GeO [Imm2] | r2SCAN+rVV10 (remark: doubtful) | lattice constant b: 12.97 Å